1. TeO3 (R-3c), Zn substituting for Te, 1 in 8: DFT (r2SCAN) total magnetic moment per cell 4 μ_B, largest local spin magnetic moment μ$_{spin}$ 0.494 μ_B
2. BaAgCrSe3 (P21/m): DFT (r2SCAN) bulk modulus B 51 GPa
3. Sr$_2$AgRuO$_6$ (#146): hybrid DFT (HSE06) calculated band gap E$_g$ 0.82 eV
4. SrCuSF (#129), antisite F on the S sublattice (F$_{\mathrm{S}}$), in the growth environment that most promotes this defect: r2SCAN with HSE06 band edges E$_f$(q = +1, E$_F$ = E$_{VBM}$) 1.05 eV, E$_f$(q = 0, E$_F$ = E$_{VBM}$) 2.66 eV, E$_f$(q = -1, E$_F$ = E$_{VBM}$) 3.84 eV
5. TbH$_2$Br(0001) surface (#166), Br-terminated, with Tb beneath: r2SCAN+rVV10 (remark: 4f levels left out) work of cleavage 15.8 meV/Å², mean in-plane tensile surface stress 0.0 N/m
6. CsLiZrF$_6$ (#149), biaxially strained by -1.5% in the (0001) plane: G0W0+BSE exciton binding energy (lowest direct state) 3.709 eV, energy of the lowest optically active exciton 7.887 eV, RI at 589 nm (incl. excitons) 1.466
7. La$_3$Mg$_4$Rh$_4$ (#71): DFT (r2SCAN) shear modulus 23 GPa, Young modulus 62 GPa
8. cinnabar-type HgTe, Te self-interstitial (Te$_{\mathrm{i}}$): r2SCAN+rVV10 with HSE06 band edges (2+/0) defect level above the top of the valence band 0.31 eV, (2+/0) defect level below the bottom of the conduction band 0.65 eV
9. In$_2$Si$_2$O$_7$ (#11), constrained to the Y$_2$Si$_2$O$_7$ lattice: EV93 (remark: doubtful) harmonic mean of the directional hole effective masses 4.878 m_0
10. Cr2IrC (P63/mmc): DFT (r2SCAN) largest sphere-integrated spin magnetisation 1.48 μ_B, energy difference E$_{non}$-AM − E$_{AM}$ between the most stable non-altermagnetic and altermagnetic orders -100 meV per magnetic atom
11. Ni$_2$In$_3$ (#164), biaxially strained by -1% in the (11$\bar{2}$0) plane: PBEsol+DMFT largest long-lived d-shell local moment in the paramagnetic state 0.044 μ_B, highest instantaneous on-site magnetic moment of the d electrons 0.951 μ_B, m*/m$_{band}$ 1.204
12. RuPt$_5$ (#65): hybrid DFT (HSE06) (remark: without LO-TO splitting) top zone-centre optical mode 199 1/cm
13. Au$_7$Sn (#12): DFT (r2SCAN) elastic constant C$_{11}$ 154 GPa, elastic constant C$_{12}$ 127 GPa, elastic constant C$_{13}$ 120 GPa, elastic constant C$_{22}$ 146 GPa, elastic constant C$_{23}$ 127 GPa, elastic constant C$_{33}$ 147 GPa
14. BaCu2GeS4 (P3121), Al on Ge's site: r2SCAN with HSE06 band edges acceptor ionization energy (0/-) 0.10 eV, (0/-) defect level below the bottom of the conduction band 2.29 eV
15. Li$_3$Y(BO$_3$)$_2$ (#14): DFT (r2SCAN) vibrational frequency with the highest IR intensity 1317 1/cm, integrated intensity of the strongest infrared absorption band 1893 km/mol, ΣI_IR 8020 km/mol, highest polar longitudinal optical phonon frequency 1429 1/cm
16. Er$_2$Mo$_2$C$_3$(001) surface (#12), Mo-terminated, with C beneath: DFT (r2SCAN) change in distance of the outermost Mo atoms from the slab midplane on relaxation -0.15 Å